V2W2Mo5 (P-1) by r2SCAN → elastic stiffness C44 118 GPa, elastic stiffness C55 136 GPa, elastic stiffness C66 137 GPa, elastic stiffness C14 -1.0 GPa, elastic stiffness C15 0.2 GPa, elastic stiffness C16 -0.1 GPa
Ba7Rh2Ag2 (P-1) by r2SCAN → elastic stiffness C11 32.2 GPa, elastic stiffness C12 13.2 GPa, elastic stiffness C13 11.4 GPa, elastic stiffness C22 30.5 GPa, elastic stiffness C23 12.9 GPa, elastic stiffness C33 36.4 GPa
BaSnAs (P4/nmm) by r2SCAN+rVV10 → elastic stiffness C11 53.2 GPa, elastic stiffness C12 42.5 GPa, elastic stiffness C13 7.3 GPa, elastic stiffness C33 111 GPa, elastic stiffness C44 1.6 GPa, elastic stiffness C66 39.3 GPa
CuGaTeS (I212121) by r2SCAN → elastic stiffness C11 92.7 GPa, elastic stiffness C12 54.6 GPa, elastic stiffness C13 52.1 GPa, elastic stiffness C22 92.5 GPa, elastic stiffness C23 53.7 GPa, elastic stiffness C33 93.9 GPa
CaFeP2O7 (P-1) by r2SCAN+U → elastic stiffness C44 31.8 GPa, elastic stiffness C55 55.9 GPa, elastic stiffness C66 53.1 GPa, elastic stiffness C14 -4.6 GPa, elastic stiffness C15 31.4 GPa, elastic stiffness C16 -11.6 GPa
Sr2MnS3 (Pnma) by r2SCAN → elastic stiffness C44 28.7 GPa, elastic stiffness C55 31.4 GPa, elastic stiffness C66 36.6 GPa
SrPd5 (P6/mmm) by r2SCAN → elastic stiffness C11 170 GPa, elastic stiffness C12 85.0 GPa, elastic stiffness C13 91.0 GPa, elastic stiffness C33 224 GPa, elastic stiffness C44 52.6 GPa
MnRh2Te2Se2 (C2/m) by r2SCAN → elastic stiffness C46 -0.1 GPa
Pd4ZnIn3 (P4/mmm) by r2SCAN → elastic stiffness C11 158 GPa, elastic stiffness C12 128 GPa, elastic stiffness C13 132 GPa, elastic stiffness C33 157 GPa, elastic stiffness C44 61.6 GPa, elastic stiffness C66 61.5 GPa
erbium ruthenate pyrochlore by r2SCAN → elastic stiffness C11 357 GPa, elastic stiffness C12 146 GPa, elastic stiffness C44 96.6 GPa
difluorochlorine(III) hexafluoroarsenate (C2/c) by r2SCAN+rVV10 → elastic stiffness C44 8.6 GPa, elastic stiffness C55 13.2 GPa, elastic stiffness C66 3.0 GPa, elastic stiffness C15 2.0 GPa, elastic stiffness C25 2.1 GPa, elastic stiffness C35 1.9 GPa
Y2FeRh4B4 (Fmmm) by r2SCAN → elastic stiffness C11 405 GPa, elastic stiffness C12 100 GPa, elastic stiffness C13 105 GPa, elastic stiffness C22 290 GPa, elastic stiffness C23 149 GPa, elastic stiffness C33 390 GPa
KBC9N3F5 (P21/c) by r2SCAN → elastic stiffness C44 3.1 GPa, elastic stiffness C55 5.2 GPa, elastic stiffness C66 4.1 GPa, elastic stiffness C15 3.1 GPa, elastic stiffness C25 1.0 GPa, elastic stiffness C35 0.5 GPa
Mg2Ag3Zn2 (C2/m) by r2SCAN → elastic stiffness C46 3.9 GPa
BaGaAsF (P4/nmm) by r2SCAN → elastic stiffness C11 69.4 GPa, elastic stiffness C12 56.7 GPa, elastic stiffness C13 35.5 GPa, elastic stiffness C33 49.4 GPa, elastic stiffness C44 22.0 GPa, elastic stiffness C66 22.2 GPa
SrAlON (Pca21) by r2SCAN → elastic stiffness C44 51.7 GPa, elastic stiffness C55 62.2 GPa, elastic stiffness C66 38.3 GPa
ordered NiGa0.8Al0.2 (P4/mmm) by r2SCAN → elastic stiffness C11 206 GPa, elastic stiffness C12 164 GPa, elastic stiffness C13 163 GPa, elastic stiffness C33 209 GPa, elastic stiffness C44 105 GPa, elastic stiffness C66 107 GPa
BaLaPd4Sn2 (P-6m2) by r2SCAN → elastic stiffness C11 129 GPa, elastic stiffness C12 59.9 GPa, elastic stiffness C13 41.4 GPa, elastic stiffness C33 78.0 GPa, elastic stiffness C44 18.8 GPa
HfRh6Ge4 (P-6m2) by r2SCAN → elastic stiffness C11 298 GPa, elastic stiffness C12 145 GPa, elastic stiffness C13 181 GPa, elastic stiffness C33 277 GPa, elastic stiffness C44 87.2 GPa
ZnIn2CrO6 (P1) by r2SCAN+U → elastic stiffness C24 -26.2 GPa, elastic stiffness C25 -13.0 GPa, elastic stiffness C26 1.6 GPa, elastic stiffness C34 -11.8 GPa, elastic stiffness C35 -10.8 GPa, elastic stiffness C36 -2.2 GPa
Sc6Ni5Ir (Cmmm) by r2SCAN → elastic stiffness C11 197 GPa, elastic stiffness C12 83.5 GPa, elastic stiffness C13 97.1 GPa, elastic stiffness C22 195 GPa, elastic stiffness C23 96.8 GPa, elastic stiffness C33 180 GPa
C8H10Br3Cu2NO2 (P-1) by r2SCAN+rVV10 → elastic stiffness C24 0.5 GPa, elastic stiffness C25 1.4 GPa, elastic stiffness C26 1.8 GPa, elastic stiffness C34 3.1 GPa, elastic stiffness C35 0.9 GPa, elastic stiffness C36 0.6 GPa
Sc3Rh2PtGa3 (P-62m) by r2SCAN (remark: elastically unstable) → elastic stiffness C11 147 GPa, elastic stiffness C12 154 GPa, elastic stiffness C13 123 GPa, elastic stiffness C33 129 GPa, elastic stiffness C44 53.8 GPa
ZnInAlSe4 (I-4) by r2SCAN+rVV10 → elastic stiffness C11 62.9 GPa, elastic stiffness C12 38.8 GPa, elastic stiffness C13 31.6 GPa, elastic stiffness C33 62.1 GPa, elastic stiffness C44 30.5 GPa, elastic stiffness C66 38.7 GPa
Ba6PS4 (Cmcm) by r2SCAN+rVV10 → elastic stiffness C11 71.4 GPa, elastic stiffness C12 28.5 GPa, elastic stiffness C13 20.2 GPa, elastic stiffness C22 58.1 GPa, elastic stiffness C23 25.3 GPa, elastic stiffness C33 57.3 GPa
Sc4Ga3Si (Pmm2) by r2SCAN → elastic stiffness C11 150 GPa, elastic stiffness C12 70.8 GPa, elastic stiffness C13 41.8 GPa, elastic stiffness C22 137 GPa, elastic stiffness C23 46.6 GPa, elastic stiffness C33 195 GPa
PdAg5Au2 (Cm) by r2SCAN → elastic stiffness C44 33.7 GPa, elastic stiffness C55 26.2 GPa, elastic stiffness C66 26.3 GPa, elastic stiffness C15 0.5 GPa, elastic stiffness C25 0.0 GPa, elastic stiffness C35 -0.3 GPa
BaAl2As2O7 (R32) by r2SCAN → elastic stiffness C11 141 GPa, elastic stiffness C12 61.1 GPa, elastic stiffness C13 38.9 GPa, elastic stiffness C33 88.7 GPa, elastic stiffness C44 14.0 GPa, elastic stiffness C14 3.3 GPa
Ca5MgGa6 (Immm) by r2SCAN → elastic stiffness C11 84.1 GPa, elastic stiffness C12 23.5 GPa, elastic stiffness C13 12.2 GPa, elastic stiffness C22 92.2 GPa, elastic stiffness C23 25.4 GPa, elastic stiffness C33 97.0 GPa
C13H10ClNO (P-1) by r2SCAN+rVV10 → elastic stiffness C45 0.7 GPa, elastic stiffness C46 -0.5 GPa, elastic stiffness C56 -0.9 GPa
SnTaV2O8 (Cmmm) by r2SCAN+U → elastic stiffness C11 502 GPa, elastic stiffness C12 29.0 GPa, elastic stiffness C13 152 GPa, elastic stiffness C22 439 GPa, elastic stiffness C23 186 GPa, elastic stiffness C33 468 GPa
RbTlAu2Se2 (Amm2) by r2SCAN+rVV10 → elastic stiffness C11 31.2 GPa, elastic stiffness C12 0.1 GPa, elastic stiffness C13 25.2 GPa, elastic stiffness C22 49.2 GPa, elastic stiffness C23 1.7 GPa, elastic stiffness C33 41.9 GPa